Computed values

- GaZnLa2 in P4/mmm, tetragonal: r²SCAN reflectance (450 nm) 62 %, reflectance (550 nm) 60 %, reflectance (633 nm) 58 %, reflectance (650 nm) 58 %
- Y2Rh2Sn in C2/c: HSE06 calculated band gap 0.00 eV